DFT results

r²SCAN gives Sr3CuPtO6 (C2/c) a valence-band separation Ev1 − Ev2 within the VBM spin channel of 0.00 eV.